First-principles data

crystal	symmetry	functional	result
CuPt-ordered GaAlAs2	R3m	MS2	volume of the unit cell (hexagonal axes, 12 atoms) 275.6 Å³
PdGe2	Pnnm, orthorhombic	HISS	unit cell volume 103.7 Å³; number of formula units Z 2
MgCd4Te5	I-4m2, tetragonal	WC	volume of the conventional unit cell 686.3 Å³; number of atoms in the cell 20; volume per atom 34.31 Å³
MgRuRhSi	F-43m, cubic	SevenNet-l3i5 (machine-learned potential)	volume of the unit cell (Z = 4) 216.5 Å³; volume per atom 13.53 Å³
UB3C3	Pm-3n	r²SCAN	unit cell volume (Z = 2) 115.5 Å³
Mo3WPt4	Fmm2, orthorhombic	vdW-DF2	cell volume V 534.3 Å³; number of atoms in the cell 32
Ti4MnAg3	P4/mmm, tetragonal	PBEsol	unit cell volume (Z = 1) 125.1 Å³
HfMoO5	Pmn21	PBEsol	unit cell volume (14 atoms) 197.9 Å³; volume per atom 14.14 Å³
In4GaAlAs6	P3m1	PBEsol	conventional cell volume (Z = 1) 316.8 Å³
MnZn2Ga2P4	I-42m	r²SCAN+rVV10	cell volume V (Z = 2) 338.8 Å³
LuTa3O9	P21/m	HSEsol	unit cell volume (Z = 2) 292.8 Å³
Y2FeCu	Amm2, orthorhombic	r²SCAN	cell volume 174.7 Å³; number of atoms in the cell 8; volume per atom 21.84 Å³
α-CaF2	-	PET-MAD-S 1.6 (machine-learned potential)	unit cell volume 161.9 Å³; number of atoms in the cell 12; volume per atom 13.49 Å³
B2 LaMg	-	PET-MAD (a learned potential that was trained on r²SCAN), at its own relaxed structure and not DFT's	unit-cell volume (Z = 1) 63.16 Å³; volume per atom 31.58 Å³
ScCuBe	P-6m2	r²SCAN	cell volume (3 atoms) 43.95 Å³
Ti5Mn2N2	I4/mmm	r²SCAN	cell volume (Z = 2) 217.4 Å³